DFT results

Q: What does r2SCAN give for Ca3Bi4 [Cmcm]?
A: The cell volume V is 909.4 Å³, the number of formula units Z is 4 and the volume per atom is 32.48 Å³.

Q: What does r2SCAN+U give for CuCoO2 [C2/m]?
A: The volume of the conventional unit cell (Z = 2) is 79.20 Å³.